Calculated properties

r²SCAN + spin-orbit coupling predicts that C20H18O2 (P-1) has a spin splitting of the valence band of 0.00 meV, a spin-splitting coefficient α_VB of 0.00 eV Å, a CB spin splitting of 0.00 meV and a k-linear conduction-band spin-splitting coefficient of 0.00 eV Å.
r2SCAN predicts that YRh₂Sn (I4/mmm) has a modulus of elasticity in shear of 59.1 GPa, a modulus of elasticity of 157 GPa, a Poisson's ratio of 0.32, a ρ of 9.53 g cm⁻³, a bulk modulus B of 149 GPa and a universal anisotropy of 0.53.
r2SCAN gives CuV₂Se₄ (Fd3̄m) an average Bader volume of Cu of 14.6 Å^3, an average Bader volume of V of 10.5 Å^3 and an average Bader volume of Se of 26.3 Å^3.
r2SCAN gives the (001) surface of Cu3AlSe4 (I-42m) (ending in half a plane of Cu over 2 Se) a work function Φ of 5.93 eV.
r²SCAN+rVV10 predicts that K₃Sc₃PaS₈ (R3̄m) has a Sc quadrupolar coupling magnitude of 2.66 MHz and a highest ν_NQR(Sc) of 0.556 MHz.
DD-r²SCANH gives BaSrNF (R3m) a computed band gap E_g of 3.36 eV.
r²SCAN+U gives NiSbO₂ (C222₁) a Pugh's ratio B/G of 2.06, a longitudinal elastic wave velocity (v_l) of 4.37 km/s, a shear wave velocity of 2.38 km/s, a Debye sound velocity v_D of 2.65 km/s, a Debye temperature θ_D of 328 K and a κ_min of 0.88 W/(m·K).
RPA, on RPBE's structures predicts that the (0001) surface of LaVGe3 (P63/mmc) has a CO adsorption energy (RPA) of -1.48 eV.